Q: What does r2SCAN+rVV10 give for GaTeCl (Pnma, #62)?
A: The unit cell volume (12 atoms) is 359.8 Å³.

Q: What does r2SCAN+rVV10 give for Pb<sub>2</sub>Ti<sub>4</sub>O<sub>9</sub>F<sub>2</sub> (C2/m, #12)?
A: The volume of the unit cell is 418.2 Å³, the number of atoms in the cell is 34 and the volume per atom is 12.30 Å³.

Task: estimate the r2SCAN+rVV10 result for ErAgS<sub>2</sub> (I4<sub>1</sub>md, #109).
Answer: volume of the conventional unit cell 337.8 Å³ and number of atoms in the cell 16

Q: What does PET-OMat-S (machine-learned potential) give for GeSi<sub>5</sub>C<sub>6</sub> (P3m1, #156)?
A: The cell volume V (Z = 1) is 129.1 Å³.

Task: estimate the MS-B86bl result for ZrNi<sub>4</sub>In (F-43m, #216).
Answer: cell volume 323.1 Å³ and number of formula units Z 4

Task: estimate the PET-OMat-S (machine-learned potential) result for Hg2ZnTe3 (Imm2).
Answer: cell volume V (Z = 2) 411.5 Å³

Q: What does PBE give for GeSiO<sub>4</sub> (P2<sub>1</sub>, #4)?
A: The cell volume V is 193.7 Å³ and the number of formula units Z is 2.

Q: What does HSE06 give for MgZnSn<sub>2</sub>As<sub>4</sub> (I-4, #82)?
A: The unit cell volume is 424.2 Å³ and the number of formula units Z is 2.